Calculated properties

We ran DFT (r2SCAN) on Sr2Ta5O9 (space group P4/mmm) and found that its heat of formation is -2.8 eV atom⁻¹.